Calculated properties

With r²SCAN, we obtain for HfTe (P-6m2) a CIELAB lightness L* of 72, a CIE 1976 a* coordinate of 2, a CIELAB b* (+ yellow, − blue) of -2 and a C* (CIELAB color) of 2. With r2SCAN+rVV10 with HSE06 band edges, we obtain for tetragonal Cr5B3(001) on cubic LiBr(100) (remark: this method failed a lab check: a barrier's change between two metals on one substrate) an n-type barrier height of 1.61 eV and a p-type barrier height of 4.52 eV. Calculations on CeNiZn (P-62m) with r²SCAN yield a magnetic moment per atom of 0.15 Bohr magnetons per atom. Calculations on rhombohedral Sb2Te3(0001) covered by β-BaO2H2(001) with r2SCAN+rVV10 with HSE06 band edges yield a valence band offset (film relative to the substrate) of -1.58 eV and a conduction band offset (film relative to the substrate) of 4.69 eV. Calculations on α-BiTaO4(010) with a CdSb-type ZnAs(001) overlayer with r2SCAN+rVV10 yield a W_sep of 0.30 J/m2, a shortest interfacial contact distance of 3.01 Å and an interfacial dipole of 0.50 eV. Calculations on ordered Hf0.5Ti0.5Li (P4mm) (in the unit cell of HfTiAg2) with HSE06 yield a density of electronic states g(E) within roughly 0.2 eV on either side of the Fermi level of 0.602 states/eV per atom and an average electron speed at the Fermi level of 3.935 10⁵ m/s. With r²SCAN, we obtain for a neutral N vacancy in KHf2N3 (I4/mmm) (N-rich) a formation energy of 4.39 eV. With PBEsol, we obtain for CuHf5Sn3 (P63/mcm) a shear modulus of 71 GPa and a Young's modulus of elasticity of 180 GPa. Calculations on Pb2Pd3Sb (P63/mmc) (spin-orbit: if heavy) with the bands' velocities (r2SCAN, with PBEsol's spin-orbit correction) yield an unscreened free-carrier plasma energy (r2SCAN meta-GGA, any SOC correction included) of 5.35 eV. Calculations on PbS2Sn (P21/m) (temperature: 300) with derived from AMSET without the carriers' screening of phonons (r2SCAN's bands fitted to HSE06's, with spin-orbit coupling), and from the phonons' Boltzmann equation (r2SCAN+rVV10) yield a dimensionless figure of merit at 600 K, optimised over electron concentration, with the phonon thermal conductivity scaled from 300 K of 0.64. With r²SCAN, we obtain for Cu2Ti3W (P4/mmm) an E_form of -0.05 eV/atom. With HSE06, we obtain for the Co5Fe2Ge(100) surface (Pbam) (d_slab = 7.3 Å) (remark: doubtful) a work function φ of 4.05 eV. Calculations on Cs2NiS4Ta (Fddd) with r2SCAN+rVV10 yield a Cs-site V_zz of 4.31 ×10²¹ V/m², an EFG asymmetry (Cs) of 0.77, a magnitude of the Cs quadrupole coupling constant of 0.357 MHz, a frequency of the uppermost Cs NQR line of 0.072 MHz, a Ni-site V_zz of -17.4 ×10²¹ V/m² and an EFG asymmetry (Ni) of 0.17. Calculations on AgCuGa2S2Te2 (C2) with PBEsol yield a polycrystalline transverse sound velocity of 2.059 km s⁻¹ and a Debye temperature from elastic constants of 240.1 K. With r²SCAN, we obtain for AsBi2Hf6 (P-62m) a bulk modulus B_0 of 117 GPa. Calculations on AuCuTe (C2/m) with r2SCAN+rVV10 yield an imaginary part of the interband dielectric function at 0.5 eV of 18, an imaginary part of the interband dielectric function at 0.75 eV of 21, an imaginary part of the interband dielectric function at 1 eV of 17, an imaginary part of the interband dielectric function at 1.25 eV of 15, an imaginary part of the interband dielectric function at 1.5 eV of 14 and an imaginary part of the interband dielectric function at 2 eV of 15.